trigonal Sc2O2Se in P-3m1 | DFT-r2SCAN | electron eff. mass (ab plane) 0.70 mₑ | c-axis electron effective mass 1.1 mₑ
monoclinic Pd2Ag3Au4 in C2/m | DFT-r2SCAN | L* (CIELAB colour) 81 | a* (CIELAB colour) 1 | b* value 6 | C*ab 6